DFT results

formula & space group & system & method & result \\
\hline
ZrTi2Sn2Se10 & - & neutral Ti vacancy (VTi) in a sheet, 30-atom simulation cell & r2SCAN meta-GGA & largest spin moment on one atom 0.287 μB \\
orthorhombic Zr7In3N2 & Cmmm, orthorhombic & - & r2SCAN meta-GGA & interband ε2 (3 eV) 16; interband ε2 (5 eV) 8.3 \\